Computed values

We ran HSE06 on Li in an interstitial position in BeSeO$_{3}$·H$_{2}$O (P2$_{1}$2$_{1}$2$_{1}$) (remark: further charges may be stable) and found that its (+/0) CTL above the VBM is 3.88 eV and its (+/0) CTL below the CBM is 2.70 eV.
When Li at the Ca position in BaCa$_{5}$Te$_{6}$ (C2/m) (2d site at (0, 0.5, 0.5)) is calculated with HSE06 (remark: further charges may be stable), the (0/-) CTL above the VBM is 0.05 eV and the (0/-) CTL below the CBM is 2.21 eV.
We ran r2SCAN on CaScIrO$_{6}$ (P$\bar{3}$1c) (600 K) and found that its lattice thermal conductivity is 2.3 W m-1 K-1, its isotopically pure lattice thermal conductivity is 2.3 W m-1 K-1, its lattice thermal conductivity of a polycrystal with 100 nm grains is 1.9 W m-1 K-1, its lattice thermal diffusivity (D$_{lat}$) is 0.79 mm²/s, its C$_{V}$/V is 2.95 MJ/(m³ K) and its C$_{v}$-weighted anharmonic phonon linewidth as % of frequency is 4.8.
When BaSrAg2P2 (P-3m1) (at 300 K) is calculated with r2SCAN+rVV10, the median mean free path (MFP) of heat-conducting phonons is 22 nm, the κ-weighted median phonon speed is 2.0 km s⁻¹ and the median lifetime of the phonons responsible for heat conduction is 12 ps.